- Nb6PdRh (Pm-3): PET-OMAD-S (machine-learned potential) volume of the unit cell 134.4 Å³, number of atoms in the cell 8, volume per atom 16.80 Å³